First-principles data

K₄GaCl₅ (No. 87) by r²SCAN + spin-orbit coupling → valence spin splitting 0.00 meV, valence spin splitting coefficient α 0.00 eV Å, conduction spin splitting 0.00 meV, conduction spin splitting coefficient α 0.00 eV Å
CsLi₇(P₂O₇)₂ (No. 2) by r²SCAN + spin-orbit coupling → valence spin splitting 0.00 meV, valence spin splitting coefficient α 0.00 eV Å, conduction spin splitting 0.00 meV, conduction spin splitting coefficient α 0.00 eV Å
LiSrLaO3 (Pnma) by r²SCAN + spin-orbit coupling → valence spin splitting 0.00 meV, valence spin splitting coefficient α 0.00 eV Å, conduction spin splitting 0.00 meV, conduction spin splitting coefficient α 0.00 eV Å
RbCl₄F (No. 15) by r²SCAN + spin-orbit coupling → valence spin splitting 0.00 meV, valence spin splitting coefficient α 0.00 eV Å, conduction spin splitting 0.00 meV, conduction spin splitting coefficient α 0.00 eV Å
Zn2GeAs4 (Pnma) by r²SCAN + spin-orbit coupling → valence spin splitting 0.00 meV, valence spin splitting coefficient α 0.00 eV Å, conduction spin splitting 0.00 meV, conduction spin splitting coefficient α 0.00 eV Å
La2MgNiO6 (R-3) by r²SCAN + spin-orbit coupling → valence spin splitting 0.00 meV, valence spin splitting coefficient α 0.00 eV Å, conduction spin splitting 0.00 meV, conduction spin splitting coefficient α 0.00 eV Å
C3H5CdNO2S (P212121) by r²SCAN + spin-orbit coupling → valence spin splitting 4 meV, conduction spin splitting 0.00 meV
Tl₃PbI₅ (No. 19) by r²SCAN + spin-orbit coupling → valence spin splitting 24 meV, conduction spin splitting 140 meV
beta-Cs₂SO₄ by r²SCAN + spin-orbit coupling → valence spin splitting 0.00 meV, valence spin splitting coefficient α 0.00 eV Å, conduction spin splitting 0.00 meV, conduction spin splitting coefficient α 0.00 eV Å
Na₃BaSr₂BiSb₂ (No. 38) by r²SCAN + spin-orbit coupling → valence spin splitting 0.00 meV, valence spin splitting coefficient α 0.06 eV Å, conduction spin splitting 0.00 meV
BaAsS₃ (No. 14) by r²SCAN + spin-orbit coupling → valence spin splitting 0.00 meV, valence spin splitting coefficient α 0.00 eV Å, conduction spin splitting 0.00 meV, conduction spin splitting coefficient α 0.00 eV Å
Fr₄HBr₃ (No. 65) by r²SCAN + spin-orbit coupling → valence spin splitting 0.00 meV, valence spin splitting coefficient α 0.00 eV Å, conduction spin splitting 0.00 meV, conduction spin splitting coefficient α 0.00 eV Å
NaCoSeS (R3m) by r²SCAN + spin-orbit coupling → valence spin splitting 0.00 meV, conduction spin splitting 11 meV
BiBr2Cl (C2/m) by r²SCAN + spin-orbit coupling → valence spin splitting 0.00 meV, valence spin splitting coefficient α 0.00 eV Å, conduction spin splitting 0.00 meV, conduction spin splitting coefficient α 0.00 eV Å
Be2SiO4 (R-3) by r²SCAN + spin-orbit coupling → valence spin splitting 0.00 meV, valence spin splitting coefficient α 0.00 eV Å, conduction spin splitting 0.00 meV, conduction spin splitting coefficient α 0.00 eV Å
CsRbSnSe3 (C2/m) by r²SCAN + spin-orbit coupling → valence spin splitting 0.00 meV, valence spin splitting coefficient α 0.00 eV Å, conduction spin splitting 0.00 meV, conduction spin splitting coefficient α 0.00 eV Å